First-principles data

| crystal | space group | method | result |
|---|---|---|---|
| AlSeF | No. 12 | DFT (LDA) | volume of the conventional unit cell 211.7 Å³; number of atoms in the cell 12 |
| Au₂In₄Ag₃Sn | No. 38 | PET-OMAD-S (machine-learned potential) | volume of the conventional unit cell (Z = 2) 408.0 Å³ |